DFT results

1. α-tin monosulfide, temperature: 600, bands: hse06, carriers: holes, doping: 19: AMSET without the carriers' screening of phonons (r²SCAN's bands fitted to HSE06's, with spin-orbit coupling) polar optical phonon (POP) fraction of intrinsic hole scattering at 600 K 87 %, intrinsic hole–polar-phonon scattering rate at 600 K 125.9 per ps, AMSET thermopower at 600 K for 10¹⁹ cm⁻³ hole doping 391 uV/K
2. Cd2Si2AsP3 (C2): AMSET without the carriers' screening of phonons (r²SCAN's bands fitted to HSE06's, with spin-orbit coupling) polar optical phonon (POP) fraction of intrinsic hole scattering at 600 K 93 %, best-to-worst-axis S²σ ratio at 600 K from AMSET, at the hole concentration that maximises the best-axis S²σ 2.2, peak thermoelectric power factor (PF) for holes along the most favorable axis calculated with AMSET at 600 K 33.6 μW/(cm K²), AMSET electrical conductivity at 600 K for a hole concentration of 10¹⁹ cm⁻³ 60 S/cm, hole drift mobility μ computed using AMSET at a carrier density of 10¹⁹ cm⁻³ and 600 K 38 cm²/(V s)